Calculated properties

CsMo3Br3Cl4 (#163); r2SCAN+U+rVV10; convex hull distance ΔE_hull: 269 meV per atom; crystal density: 4.17 g/cm³
Bi2TiO5 (C2/c); r²SCAN; convex hull distance ΔE_hull: 62 meV per atom; E_coh: 4.95 eV/atom; crystal density: 7.00 g/cm³; SOC-corrected formation energy: -1.898 eV/atom